Simulation summary

Formula	Symmetry	Functional	Result
CrSb2	Fdd2, orthorhombic	DFT (PBE)	unit cell volume 553.5 Å³; number of atoms in the cell 24; volume per atom 23.06 Å³
Ge2BiSbTe5	Cm, monoclinic	DFT (PBE)	unit cell volume 595.0 Å³; number of atoms in the cell 18
NbIr2Al	Fm-3m	DFT (LDA)	unit cell volume 236.3 Å³; number of atoms in the cell 16; volume per atom 14.77 Å³
BAl2N3	Imm2	DFT (PBEsol)	unit cell volume (12 atoms) 106.1 Å³